Simulation summary

Task: estimate the HSE result for interstitial Ag in amorphous InGaZnO4 (mean over sites) (remark: this method failed its lab check; a learned potential made the glass).
Answer: (+3/+2) level's depth below the conduction band minimum 2.12 eV, (+2/+1) level relative to the valence band maximum 0.85 eV, (+2/+1) level's depth below the conduction band minimum 1.84 eV, (+3/+1) level relative to the valence band maximum 0.71 eV and (+3/+1) level's depth below the conduction band minimum 1.98 eV